[HSE06] c-In2O3, pair made of substitutional silicon on the indium site and substitutional aluminum on the indium site (remark: the host may rearrange around Al_In–Si_In(+3); shallow levels aren't counted): max. stable charge state = 3 e